r2SCAN+rVV10 predicts that Rb2Al2Sb3 (space group C2/m) has a total moment μ<sub>tot</sub> of 0.00 μB per formula unit. r2SCAN gives Ra2BiO4 (space group Cmmm) a total moment μ<sub>tot</sub> of 0.00 μB per formula unit. r2SCAN gives CoMgB (space group Pnma) (remark: the magnetic order is undecided) a total moment μ<sub>tot</sub> of 0.00 μB per formula unit. r2SCAN predicts that Ni<sub>2</sub>Gd<sub>3</sub>B<sub>2</sub>N<sub>3</sub> (space group I4/mmm) (remark: the magnetic order is undecided) has a total moment μ<sub>tot</sub> of 7.04 μB per formula unit. r2SCAN predicts that Fe5Ga2Si (space group P4/mmm) has a total moment μ<sub>tot</sub> of 11.66 μB per formula unit. r2SCAN predicts that Mn2PtPd (space group P4/mmm) (remark: not the ground state) has a total moment μ<sub>tot</sub> of 9.15 μB per formula unit. PBE gives HfSrO<sub>3</sub> (space group R-3c) a total moment μ<sub>tot</sub> of 0.00 μB per formula unit. r2SCAN+U predicts that PdMnCs<sub>2</sub>F<sub>6</sub> (space group Fm-3m) has a total moment μ<sub>tot</sub> of 3.0 μB per formula unit. r2SCAN gives AlNiY (space group P-62m) a total moment μ<sub>tot</sub> of 0.00 μB per formula unit. r2SCAN gives V<sub>2</sub>ClF<sub>3</sub> (space group R-3m) a total moment μ<sub>tot</sub> of 0.00 μB per formula unit. r2SCAN predicts that Mo<sub>2</sub>K<sub>3</sub>Cl<sub>9</sub> (space group R3) has a total moment μ<sub>tot</sub> of 0.00 μB per formula unit. r2SCAN+rVV10 gives CuBa (space group R-3m) a total moment μ<sub>tot</sub> of 0.00 μB per formula unit. LDA predicts that GaCoRhMn (space group F-43m) (remark: other calculations of this phase find no net moment) has a total moment μ<sub>tot</sub> of 4.06 μB per formula unit. HSE06+D3 gives L12 Pt<sub>3</sub>Cr (remark: in its own antiferromagnetic order) a total moment μ<sub>tot</sub> of 0.00 μB per formula unit. r2SCAN+rVV10 predicts that Mn<sub>4</sub>Bi<sub>2</sub>Se<sub>7</sub> (space group R3m) has a total moment μ<sub>tot</sub> of 0.00 μB per formula unit. r2SCAN+rVV10 predicts that Ge<sub>2</sub>SiH<sub>2</sub>SeCl<sub>2</sub> (space group P2<sub>1</sub>/c) has a total moment μ<sub>tot</sub> of 0.00 μB per formula unit.